Calculated properties

We ran r²SCAN+U on Ca₃V₂Si₃O₁₂ (space group P1̄) and found that its unit-cell volume (Z = 4) is 880.0 Å³.
We ran MACE-MPA-0 (machine-learned potential) on Cd3Hg3Se5Te (space group P3m1) and found that its unit cell volume is 380.2 Å³, its number of formula units Z is 1 and its volume per atom is 31.68 Å³.